Computed values

formula	symmetry	system	measured	method	γ_el [mJ/(mol K²)]
ZrMoSe₃Te	P3m1, No. 156	at 1 GPa	-	PBEsol+DMFT	4.944
γ′-Ni₃Ga	-	-	Sommerfeld coefficient 24 mJ/(mol K²) (Cu3Au type)	PBEsol+DMFT	23.532
Nb₄Mo₂Co₇	R3m, No. 160	biaxially strained by +1.2% in the (0001) plane	-	PBEsol+DMFT	44.11
Ta2Nb2Mn	Fmmm	-	-	PBEsol+DMFT	10.725
NiSn₂	I4/mcm, No. 140	-	-	PBEsol+DMFT	3.540
TiW₂Mn (110) surface	F4̄3m, No. 216	4.3 Å thick	-	PBEsol+DMFT	10.660
YCo2P2	I4/mmm	-	-	PBEsol+DMFT	23.255
Fe₈B₃C	P422, No. 89	-	-	PBEsol+DMFT	164.3